First-principles data

| Formula | Symmetry | Case | Functional | Remark | Result |
|---|---|---|---|---|---|
| CoTa | P6_3/mmc | (10-10) surface plane, d_slab = 8.6 Å | DFT-HSE06 | - | WF 4.53 eV |
| KAtO3 | R3m | - | DFT-r2SCAN | - | volume per atom 16.8 A^3/atom |
| Hg4Ni | Im-3m | mobile holes (h⁺) | r2SCAN + SOC | The undoped crystal's own electrons and holes change the coefficient by 10 μV/K or more up to 10²¹ per cm³ at 300 K, up to 10²¹ at 600 K and up to 10²¹ at 900 K, and the second set's often at heavier doping and lower temperature too. Those values hang on the overlap, and on giving electrons and holes the same relaxation time | thermopower at 600 K for a doping level of 1e+18 cm⁻³ 4 uV/K; thermopower at 600 K for a doping level of 1e+19 cm⁻³ 4 uV/K; thermopower at 600 K for a doping level of 1e+20 cm⁻³ 4 uV/K; thermopower at 600 K for a doping level of 1e+21 cm⁻³ 2 uV/K |
| VCrZnO4 | Imma | - | DFT-HSE06 | - | magnitude of the largest Cr magnetic moment within atomic spheres 2.46 Bohr magnetons; magnitude of the largest V magnetic moment within atomic spheres 1.53 Bohr magnetons |
| ordered AuIn0.5Ga0.5 | P2_1/m | (100) surface plane, outermost layer Ga, subsurface In | DFT-r2SCAN | - | mean in-plane tensile surface stress 1.3 N/m |
| C10H8N2O6V2Zn | P-1 | - | r2SCAN+rVV10 | - | formation energy relative to the convex hull 163 meV/atom; energy of cohesion 5.35 eV atom⁻¹; crystallographic density Dx 2.29 g/cm³ |
| Cs2MgZn2S4 | C2/m | - | DFT-HSE06 | - | calculated bandgap 3.96 eV |
| SrZrAs2O8 | C2/m | mobile holes (h⁺) | r2SCAN + SOC | - | thermopower at 600 K for a doping level of 1e+18 cm⁻³ 799 uV/K; thermopower at 600 K for a doping level of 1e+19 cm⁻³ 601 uV/K; thermopower at 600 K for a doping level of 1e+20 cm⁻³ 402 uV/K; thermopower at 600 K for a doping level of 1e+21 cm⁻³ 201 uV/K |